Simulation summary

crystal, symmetry, case, method, remark, surface energy [J/m²]
SnGa₂GeS₆(111) surface, No. 43, -, r2SCAN+rVV10, may be polar, 0.49
ZnInN2, I-42d, (112) surface, r2SCAN+rVV10, -, 1.35
Co₄SrGe₆(001) surface, No. 121, t_film = 12.8 Å, SG4, doubtful: it includes the strain energy of another functional's geometry, 1.39
Cs3HgBr5, Pnma, "(001) surface, ending in Br over Br and 2 Cs", r2SCAN+rVV10, -, 0.23
In₂GeTe(211) surface, No. 122, -, r²SCAN, -, 0.50
Ba2Bi2O5, P21/c, "(10-1) surface, ending in BaO over Bi", r²SCAN, -, 0.53
SnCr(21̄1̄3) surface, No. 146, -, r²SCAN, -, 0.77
CaMgMnF6, P-31c, "(10-12) surface, ending in F over F and F", r2SCAN+U, -, 0.55
Ga₂Ge₂Te(112) surface, No. 141, -, r²SCAN, -, 0.71
SrCaCuSi3, Fmmm, "(111) surface, ending in 2 Si over SrCa", r²SCAN, -, 1.07
NbW4Mo5, P4/mmm, "(101) surface, 9.3 Å film", HSE06, doubtful: it includes the strain energy of another functional's geometry, 3.93
GaBa₂LiP₂Se(107) surface, No. 119, -, r²SCAN, may be polar, 0.60